Computed values

Compound; Space group; Functional; Average Bader volume per Hf atom [Å³]; Average Bader volume per Zr atom [Å³]; Average Bader volume per Co atom [Å³]; Average Bader volume per Rh atom [Å³]; Average Bader volume per Al atom [Å³]
HfZr2CoRh2Al3; Amm2; r2SCAN; 13.9; 13.9; 25.1; 25.8; 10.0